Calculated properties

| Compound | Space group | Method | Cell volume V [Å³] | Number of atoms in the cell |
|---|---|---|---|---|
| Ba (barium metal) | Im-3m | r²SCAN0 | 135.7 | 2 |